At the r²SCAN level, lithium gallium nitride (Li3GaN2) (Ia-3, #206) shows a bulk modulus of elasticity of 108 GPa.

According to r²SCAN, ScZr3F15 (R-3c) (at 600 K) has an intragrain lattice thermal conductivity along a for a grain size of 100 nm of 1.8 W/m·K, a lattice thermal conductivity along the b axis within a single 100 nm grain of 1.8 W/m·K and a lattice thermal conductivity along the c axis within a single 100 nm grain of 2.3 W/m·K.

At the r²SCAN level, zirconium ruthenium boride (ZrRuB4) (Pbam, #55) shows a reflectance at 450 nm of 45 %, a reflectance at 550 nm of 53 %, a reflectance at 633 nm of 51 % and a reflectance at 650 nm of 51 %.

At the r²SCAN level, intermetallic HfCrRh14 (P4/mmm, #123) shows an average QTAIM charge of Hf of 1.76 e, an average QTAIM charge of Cr of 1.02 e and an average QTAIM charge of Rh of -0.20 e.

At the r²SCAN level, the AgCuHgS4Si (101) surface (I-4, #82) shows a γ_surf of 0.39 J m-2.

At the r²SCAN+rVV10 level, rubidium plutonium sulfide (Rb2PuS3) (C2/m, #12) shows a m_e* of 12.00 m_e.

At the r²SCAN level, yttrium cobalt nickel silicide (YCoNiSi2) (I-4m2, #119) shows a C11 of 265 GPa, a C12 of 63.5 GPa, a C13 of 96.2 GPa, a C33 of 252 GPa, a C44 of 105 GPa and a C66 of 92.4 GPa.

At the r²SCAN level, intermetallic Hf3TiZn2 (P4mm, #99) shows a formation energy of -0.19 eV/atom.

According to HSE06 + SOC, Ag3F3O3Se (R3, #146) has an intrinsic Seebeck coefficient at 600 K of -686 μV K⁻¹ and an intrinsic Seebeck coefficient at 900 K of -477 μV K⁻¹.

At the r²SCAN+U level, calcium cobalt fluoride (CaCoF6) (R-3, #148) shows a net magnetic moment μ of 0.12 Bohr magnetons per atom.

At the r²SCAN+rVV10 level, a (001) slab of silver gold niobium telluride (AgAu2NbTe4) (P-42m, #111) (remark: may be polar) shows a γ_surf of 0.51 J m-2.

At the r²SCAN with HSE06 band edges level, a dysprosium dopant on a calcium site (Dy(Ca)) in zircon-type CaCrO4 (in the growth regime where the defect forms most readily) (remark: further charges may be stable; Its formation energy is below zero at every Fermi level, so either the crystal takes up this defect in bulk, or a competing phase that would limit it isn't listed) shows a defect formation energy ΔH_D,q (q = +1, E_F = E_V) of -2.72 eV and a defect formation energy ΔH_D,q (q = 0, E_F = E_V) of -0.15 eV.